First-principles data

When Y3MnAlS7 in P63 (at 600 K) is calculated with r²SCAN, the lattice thermal conductivity κL in the a direction is 0.94 W/mK, the κL along b is 0.94 W/mK and the c-axis phonon thermal conductivity kph is 1.3 W/mK. We ran r2SCAN+rVV10 on MgHgSe2 in No. 156 (at 300 kelvin) and found that its phonon thermal conductivity is 1.7 W/mK, its kL (no isotope scattering) is 1.7 W/mK, its κL at 100 nm grain size is 1.3 W/mK, its lattice thermal diffusivity αL is 1.2 mm²/s, its CV/V is 1.43 MJ/(m³ K) and its heat-capacity-weighted relative anharmonic linewidth (% of phonon frequency) is 7.0. When LaSb3O9 in No. 63 (at 300 kelvin) is calculated with r²SCAN, the phonon thermal conductivity is 7.1 W/mK, the kL (no isotope scattering) is 7.1 W/mK, the κL at 100 nm grain size is 4.7 W/mK, the lattice thermal diffusivity αL is 3.1 mm²/s, the CV/V is 2.31 MJ/(m³ K) and the heat-capacity-weighted relative anharmonic linewidth (% of phonon frequency) is 1.3. We ran r2SCAN+U on MgFeCrO4 in No. 91 (at 300 kelvin) and found that its phonon thermal conductivity is 34 W/mK, its kL (no isotope scattering) is 34 W/mK, its κL at 100 nm grain size is 14 W/mK, its lattice thermal diffusivity αL is 12 mm²/s, its CV/V is 2.93 MJ/(m³ K) and its heat-capacity-weighted relative anharmonic linewidth (% of phonon frequency) is 0.55.